Calculated properties

Within r²SCAN, B4 Li2 Mg1 [R-3m, no. 166] is found to have a crystallographic density D_x of 1.75 g/cc, a decomposition energy (negative if stable) of 50 meV/atom and a DOS at E_F of 0.20 per eV per atom. Within r2SCAN+rVV10, Nb2 Te5 Zn2 [P-3m1, no. 164] is found to have a crystallographic density D_x of 7.31 g/cc, a decomposition energy (negative if stable) of 198 meV/atom, a cohesive energy (E_coh) of 3.62 eV per atom and a DOS at E_F of 0.16 per eV per atom. Pd1 Rb4 [Cmcm, no. 63] was studied in r2SCAN+rVV10, where its crystallographic density D_x equals 2.27 g/cc and its cohesive energy (E_coh) equals 1.48 eV per atom. Within r²SCAN, Ag2O [Imma] is found to have a crystallographic density D_x of 7.792 g/cc, a mean nearest-neighbor separation of 2.141 angstrom, a lattice parameter along the a axis of 7.293 angstrom, a b-axis lattice constant of 8.484 angstrom, a lattice parameter c of 3.193 angstrom and a mean distance d_avg of the 2 nearest atoms from the Ag site of 2.142 angstrom. When Ag2O (cubic, Pn-3m) is measured, the density is 7.22 g/cm³ (298 K). Ba1 Ca1 Hf2 O6 [Amm2, no. 38] was studied in r²SCAN, where its crystallographic density D_x equals 7.465 g/cc, its mean nearest-neighbor separation equals 2.157 angstrom, its lattice parameter along the a axis equals 8.220 angstrom, its b-axis lattice constant equals 5.805 angstrom, its lattice parameter c equals 5.877 angstrom and its mean distance d_avg of the 6 nearest atoms from the Hf site equals 2.065 angstrom. Al5 Nd3 Ni2 [Immm, no. 71] was studied in r²SCAN, where its crystallographic density D_x equals 5.29 g/cc, its decomposition energy (negative if stable) equals 194 meV/atom and its DOS at E_F equals 0.62 per eV per atom. Nb3Zn2 [I4/mmm] was studied in r²SCAN, where its crystallographic density D_x equals 8.116 g/cc, its mean nearest-neighbor separation equals 2.763 angstrom, its lattice parameter along the a axis equals 3.351 angstrom, its lattice parameter c equals 14.92 angstrom and its mean distance d_avg of the 14 nearest atoms from the Zn site equals 2.982 angstrom. Within r²SCAN, TiNi2Al [P63/mmc] is found to have a crystallographic density D_x of 6.113 g/cc, a mean nearest-neighbor separation of 2.433 angstrom, a lattice parameter along the a axis of 3.989 angstrom, a lattice parameter c of 7.578 angstrom and a mean distance d_avg of the 8 nearest atoms from the Ti site of 2.599 angstrom. In the lab, TiNi2Al (DO3, Fm-3m) shows a density of 6.38 g/cm³. Within r²SCAN, H1 V1 [I-4m2, no. 119] is found to have a crystallographic density D_x of 5.23 g/cc, a cohesive energy (E_coh) of 3.77 eV per atom and a DOS at E_F of 0.131 per eV per atom. In the lab, H1 V1 (phase not stated) shows a density of 5.4 g/cm³. Within r²SCAN, Cu2 Ir1 Mo1 Re2 S8 [I-42m, no. 121] is found to have a crystallographic density D_x of 7.38 g/cc, a decomposition energy (negative if stable) of 25 meV/atom and a cohesive energy (E_coh) of 4.83 eV per atom. Within r²SCAN, pseudobrookite Fe2TiO5 is found to have a crystallographic density D_x of 4.39 g/cc, a decomposition energy (negative if stable) of 36 meV/atom and a cohesive energy (E_coh) of 5.78 eV per atom. Measurements on it find a density of 4.406 g/cm³ (pseudobrookite, X-ray). Ba7CuFe6F34 [C2/m] was studied in r2SCAN+U, where its crystallographic density D_x equals 4.58 g/cc. Fe3ZnCd2 [P4/mmm] was studied in GGA-PBEsol, where its crystallographic density D_x equals 8.947 g/cc, its mean nearest-neighbor separation equals 2.631 angstrom, its lattice parameter along the a axis equals 2.712 angstrom and its mean distance d_avg of the 12 nearest atoms from the Zn site equals 2.604 angstrom. Within r²SCAN, K1 P3 Si2 [C2/c, no. 15] is found to have a crystallographic density D_x of 2.30 g/cc, a decomposition energy (negative if stable) of -81 meV/atom and a cohesive energy (E_coh) of 3.84 eV per atom. Si3 Tc5 [P6_3/mcm, no. 193] was studied in r²SCAN, where its crystallographic density D_x equals 8.89 g/cc, its decomposition energy (negative if stable) equals 37 meV/atom, its cohesive energy (E_coh) equals 6.08 eV per atom and its DOS at E_F equals 0.68 per eV per atom. As measured, Si3 Tc5 (phase not stated) has a density of 8.968 g/cm³ (X-ray). As2 Fe42 Ge13 W1 [I4mm, no. 107] was studied in r²SCAN, where its crystallographic density D_x equals 8.35 g/cc, its decomposition energy (negative if stable) equals 27 meV/atom, its cohesive energy (E_coh) equals 4.53 eV per atom and its DOS at E_F equals 0.40 per eV per atom. Within r²SCAN, Al5Ni80P6Ta9 metallic glass (remark: a learned potential made the glass; some cells are partly ordered) is found to have a mass density ρ_m of 9.69 g/cc. Within r²SCAN, C2 Ga2 Mg1 [P-3m1, no. 164] is found to have a crystallographic density D_x of 3.54 g/cc, a decomposition energy (negative if stable) of 185 meV/atom, a cohesive energy (E_coh) of 4.43 eV per atom and a DOS at E_F of 0.18 per eV per atom. Within r²SCAN, Al4 Ni3 O9 [C2/m, no. 12] is found to have a crystallographic density D_x of 4.70 g/cc and a cohesive energy (E_coh) of 5.84 eV per atom. amorphous Sb24Ge17Si15Se44 was studied in a learned potential, where its dens. equals 4.406 g/cc, its atomic density equals 32.949 atoms/nm³ and its MCN equals 2.963. Mg3 Pb3 Pd2 Ru1 [P-62m, no. 189] was studied in r²SCAN, where its crystallographic density D_x equals 9.380 g/cc, its mean nearest-neighbor separation equals 2.838 angstrom, its lattice parameter along the a axis equals 7.711 angstrom, its lattice parameter c equals 3.466 angstrom and its mean distance d_avg of the 4 nearest atoms from the Pb site equals 2.784 angstrom. La2Ni3 [Cmce] was studied in r²SCAN, where its crystallographic density D_x equals 7.95 g/cc, its decomposition energy (negative if stable) equals 3 meV/atom, its cohesive energy (E_coh) equals 4.63 eV per atom and its DOS at E_F equals 0.84 per eV per atom. Within r²SCAN, As3 La1 Zn3 [R-3, no. 148] is found to have a crystallographic density D_x of 5.85 g/cc, a decomposition energy (negative if stable) of -40 meV/atom and a cohesive energy (E_coh) of 3.14 eV per atom. Zr2Cd3 [I4/mmm] was studied in r²SCAN, where its crystallographic density D_x equals 7.97 g/cc, its decomposition energy (negative if stable) equals 36 meV/atom, its cohesive energy (E_coh) equals 3.03 eV per atom and its DOS at E_F equals 0.61 per eV per atom.